{"compound": "cubic LiZn (111) on top of orthorhombic AlTaO₄ (010)", "method": "r2SCAN+rVV10", "remark": "this method failed a lab check: work of separation", "work of separation [J/m²]": 1.10}
{"compound": "AlCuPdBa", "space_group": "No. 160", "method": "r2SCAN", "absorption of a small sphere in water (400 to 700 nm) [μm²/μm³]": 35, "absorption of a small sphere in water (700 to 1350 nm) [μm²/μm³]": 5.7}
{"compound": "Pt₆Pd₂Ni", "space_group": "No. 12", "method": "r2SCAN", "plasma frequency [eV]": 4.22, "rms Fermi velocity [×10⁵ m/s]": 2.94, "resistivity times mean free path [×10⁻¹⁶ Ω m²]": 9.95, "lowest plasma frequency [eV]": 3.90, "highest plasma frequency [eV]": 4.56, "resistivity times mean free path along best axis [×10⁻¹⁶ Ω m²]": 8.99}
{"compound": "Ti4Pd3Cu2", "space_group": "C2/m", "method": "r2SCAN", "field gradient Vzz (Cu) [×10²¹ V/m²]": -0.80, "field gradient's asymmetry (Cu)": 0.07, "quadrupole coupling size (Cu) [MHz]": 4.26, "highest NQR line (Cu) [MHz]": 2.13}
{"compound": "La (111)/rock salt-structured KCl (001) interface", "method": "r2SCAN+rVV10 with HSE06 band edges", "electron barrier [eV]": 1.38}
{"compound": "Pb₂Cs₃Cl₇", "space_group": "No. 139", "method": "r2SCAN+rVV10", "field gradient Vzz (Pb) [×10²¹ V/m²]": -4.32, "field gradient's asymmetry (Pb)": 0.00}
{"compound": "InSbS₃", "space_group": "No. 36", "system": "+1.2% strain applied along the [010] axis", "method": "rVV10", "volume [Å³/atom]": 25.0}
{"compound": "Zr₂CN", "space_group": "No. 47", "system": "periodic 3/3 multilayer", "method": "PBEsol", "density of states within about 0.4 eV of the Fermi level [states/eV per atom]": 0.268, "shear modulus (Hill average) [GPa]": 178.9, "Young's modulus (Hill average) [GPa]": 433.7, "Poisson's ratio (Hill average)": 0.212, "longitudinal speed of sound in a polycrystal [km/s]": 8.342, "transverse speed of sound in a polycrystal [km/s]": 5.043}
{"compound": "Cu₃Pd₅", "space_group": "No. 69", "method": "r2SCAN", "mean interband ε2 from 800 to 2500 nm": 44}
{"compound": "YCo2Sn2", "space_group": "P21/m", "method": "r2SCAN", "energy of formation [eV/atom]": -0.22}
{"compound": "Pm-3m Ni3Ge(111) on P63/mmc Ti(0001)", "method": "r2SCAN+rVV10", "work of separation [J/m²]": 4.92, "shortest distance across [Å]": 2.36, "contact potential [eV]": 0.29}
{"compound": "CdZnSe2", "space_group": "R3m", "system": "holes", "method": "HSE06+SOC", "Seebeck coefficient at 900 K (doping 1e+18 per cm³) [μV/K]": 651, "Seebeck coefficient at 900 K (doping 1e+19 per cm³) [μV/K]": 454, "Seebeck coefficient at 900 K (doping 1e+20 per cm³) [μV/K]": 268, "Seebeck coefficient at 900 K (doping 1e+21 per cm³) [μV/K]": 120}
{"compound": "Ag₅MgSr", "space_group": "No. 119", "method": "LDA (VWN)", "density of states within about 0.2 eV of the Fermi level [states/eV per atom]": 0.387}
{"compound": "BaNaSeF", "space_group": "No. 129", "method": "N12", "volume [Å³/atom]": 23.9}
{"compound": "Al₃Pd₂Co", "space_group": "No. 164", "method": "LDA", "density of states within about 0.4 eV of the Fermi level [states/eV per atom]": 0.532, "energy of mixing from PdAl and CoAl in the Pm-3m structure [meV/atom]": 70.65}
{"compound": "Be₂PH", "space_group": "No. 6", "method": "r2SCAN+rVV10", "net moment [μB/atom]": 0.00}
{"compound": "CrMn₂Tl₃S₆", "space_group": "No. 12", "method": "r2SCAN", "states at the Fermi level per eV per atom of its element (Tl 6s)": 0.056, "states at the Fermi level per eV per atom of its element (Tl 6p)": 0.14, "states at the Fermi level per eV per atom of its element (Mn 3d)": 0.49, "states at the Fermi level per eV per atom of its element (Cr 3d)": 0.22, "states at the Fermi level per eV per atom of its element (S 3p)": 0.36}
{"compound": "Y2NiAlO6", "space_group": "P21/c", "system": "(001) surface, ending in half a plane of O over NiAl, from the bulk band edges", "method": "r2SCAN+U", "surface ionization energy [eV]": 6.10}
{"compound": "K2USb2Se6", "space_group": "C2/m", "method": "r2SCAN+rVV10", "electron density of states mass [m_e]": 13, "effective density of conduction states at 300 K [per cm³]": 1.2e+21, "distance to the next conduction band of its spin [eV]": 0.28, "hole mass [m_e]": 2.2, "hole density of states mass [m_e]": 4.7, "effective density of valence states at 300 K [per cm³]": 2.6e+20}
{"compound": "Au₅Pd₆Mg", "space_group": "No. 65", "method": "r2SCAN", "states at the Fermi level per eV per atom of its element (Pd 4d)": 0.26, "states at the Fermi level per eV per atom of its element (Au 5d)": 0.14}
{"compound": "YbClF", "space_group": "No. 129", "system": "p-type carriers", "method": "r2SCAN+SOC", "remark": "The undoped crystal's own electrons and holes change the coefficient by 10 μV/K or more up to 10¹⁹ per cm³ at 300 K, up to 10²¹ at 600 K and up to 10²¹ at 900 K, and the second set's often at heavier doping and lower temperature too. Those values, of which some even have their sign reversed, hang on the gap, and on giving electrons and holes the same relaxation time. r2SCAN usually makes a gap too narrow. HSE06 gives these bands a gap of 2.61 eV; The holes are so heavy that they may hop rather than move in bands, which the calculation assumes", "Seebeck coefficient at 900 K (doping 1e+18 per cm³) [μV/K]": -227, "Seebeck coefficient at 900 K (doping 1e+19 per cm³) [μV/K]": -230, "Seebeck coefficient at 900 K (doping 1e+20 per cm³) [μV/K]": -261, "Seebeck coefficient at 900 K (doping 1e+21 per cm³) [μV/K]": -327}
{"compound": "C₁₀H₈CdN₂O₂S₂", "space_group": "No. 14", "method": "r2SCAN+rVV10", "mean Bader basin volume (N) [Å³]": 9.2, "mean Bader basin volume (H) [Å³]": 5.6, "mean Bader basin volume (Cd) [Å³]": 16.9, "mean Bader basin volume (C) [Å³]": 10.1, "mean Bader basin volume (O) [Å³]": 14.0, "mean Bader basin volume (S) [Å³]": 27.3}
{"compound": "Zr3Al", "space_group": "Pm-3m", "method": "r2SCAN", "bulk modulus [GPa]": 102}
{"compound": "Zr₇Se₁₂S₂", "space_group": "No. 147", "method": "r2SCAN+rVV10", "volume [Å³/atom]": 25.2}